Ni3FeSi4 (R3) by GGA-PBEsol => conventional cell volume (hexagonal axes) 262.0 Å³, number of formula units Z 3, volume per atom 10.92 Å³
V5Ge3 (I4/mcm) by vdW-DF2 => conventional cell volume (32 atoms) 472.0 Å³